Simulation summary

[r2SCAN] LiVO2(IO3)2 (P2_1/c): shear modulus = 33.2 GPa, Young's modulus = 80.1 GPa, Poisson ratio = 0.20, density = 4.67 g/cm³, hydrostatic bulk modulus = 41.4 GPa, universal anisotropy index = 0.72
[r2SCAN] Nb6Mo5Pd (Immm): shear modulus = 86.3 GPa, Young's modulus = 229 GPa, Poisson ratio = 0.33, density = 9.50 g/cm³, hydrostatic bulk modulus = 220 GPa, universal anisotropy index = 0.45
[r2SCAN] Ba2Pd7ZnP3 (I-4m2): shear modulus = 32.6 GPa, Young's modulus = 88.1 GPa, Poisson ratio = 0.35, density = 8.10 g/cm³, hydrostatic bulk modulus = 99.1 GPa, universal anisotropy index = 1.4
[r2SCAN+D4] ZrTaS4 (P2/m): shear modulus = 28 GPa, Young's modulus = 68 GPa
[r2SCAN] Zr3Ni2IrZn3 (P-62m): shear modulus = 51.0 GPa, Young's modulus = 137 GPa, Poisson ratio = 0.35, density = 9.05 g/cm³, hydrostatic bulk modulus = 146 GPa, universal anisotropy index = 0.73
[r2SCAN] ZnSc3N2 (P6_3/mmc): shear modulus = 63 GPa, Young's modulus = 162 GPa
[r2SCAN] Fe2AuAl (I4/mmm): shear modulus = 42.9 GPa, Young's modulus = 118 GPa, Poisson ratio = 0.37, density = 10.1 g/cm³, hydrostatic bulk modulus = 153 GPa, universal anisotropy index = 21
[r2SCAN] Mg4PdGa3 (P4/mmm): shear modulus = 16.3 GPa, Young's modulus = 45.0 GPa, Poisson ratio = 0.38, density = 4.86 g/cm³, hydrostatic bulk modulus = 63.9 GPa, universal anisotropy index = 18
[r2SCAN] YbZnIn (P6_3/mmc): shear modulus = 38.0 GPa, Young's modulus = 92.4 GPa, Poisson ratio = 0.21, density = 8.62 g/cm³, hydrostatic bulk modulus = 50.8 GPa, universal anisotropy index = 0.45
[r2SCAN+rVV10] Pt2Ge3 (Pnma): shear modulus = 66 GPa, Young's modulus = 172 GPa
[r2SCAN] fcc PuH2: shear modulus = 44.3 GPa, Young's modulus = 110 GPa, Poisson ratio = 0.24, density = 10.8 g/cm³, hydrostatic bulk modulus = 69.6 GPa, universal anisotropy index = 0.75; vs experiment: density = 10.4 g/cm³ (fcc)
[r2SCAN] La2NiO4 (I4/mmm): shear modulus = 77.3 GPa, Young's modulus = 200 GPa
[r2SCAN] bazirite (BaZrSi3O9): shear modulus = 51 GPa, Young's modulus = 133 GPa
[r2SCAN] KMn(CN)3 (P21/c): shear modulus = 12.4 GPa, Young's modulus = 32.1 GPa, Poisson ratio = 0.30, density = 2.28 g/cm³, hydrostatic bulk modulus = 26.3 GPa, universal anisotropy index = 2.1
[r2SCAN] CaSc2S4 (Pnma): shear modulus = 40.9 GPa, Young's modulus = 104 GPa, Poisson ratio = 0.27, density = 2.95 g/cm³, hydrostatic bulk modulus = 76.4 GPa, universal anisotropy index = 0.21
[r2SCAN] YBe2B4O8(BO3) (Pna2_1): shear modulus = 61 GPa, Young's modulus = 155 GPa
[r2SCAN] Ga7BN8 (Cm): shear modulus = 123 GPa, Young's modulus = 309 GPa
[r2SCAN] LaCrZr2N4 (Cmcm): shear modulus = 111 GPa, Young's modulus = 280 GPa, Poisson ratio = 0.26, density = 6.82 g/cm³, hydrostatic bulk modulus = 196 GPa, universal anisotropy index = 0.08
[r2SCAN+rVV10] Ag3As11 (Cm): shear modulus = 21.9 GPa, Young's modulus = 56.7 GPa, Poisson ratio = 0.30, density = 5.57 g/cm³, hydrostatic bulk modulus = 45.1 GPa, universal anisotropy index = 0.70
[r2SCAN] Ca5PdGa2 (I4/mcm): shear modulus = 10.8 GPa, Young's modulus = 29.3 GPa, Poisson ratio = 0.36, density = 3.31 g/cm³, hydrostatic bulk modulus = 35.5 GPa, universal anisotropy index = 3.3
[r2SCAN] MnAu6 (P4/mmm): shear modulus = 28.9 GPa, Young's modulus = 80.5 GPa, Poisson ratio = 0.39, density = 15.8 g/cm³, hydrostatic bulk modulus = 127 GPa, universal anisotropy index = 1.3
[r2SCAN] TbCr4Al8 (I4/mmm): shear modulus = 86.4 GPa, Young's modulus = 200 GPa, Poisson ratio = 0.16, density = 4.59 g/cm³, hydrostatic bulk modulus = 97.6 GPa, universal anisotropy index = 0.07
[r2SCAN] RhAuIn4 (P4/mmm): shear modulus = 27.7 GPa, Young's modulus = 75.3 GPa, Poisson ratio = 0.36, density = 9.44 g/cm³, hydrostatic bulk modulus = 90.4 GPa, universal anisotropy index = 0.02
[r2SCAN+rVV10] AgCu2AsTe4 (I-42m): shear modulus = 18.7 GPa, Young's modulus = 50.5 GPa, Poisson ratio = 0.35, density = 6.18 g/cm³, hydrostatic bulk modulus = 55.7 GPa, universal anisotropy index = 0.97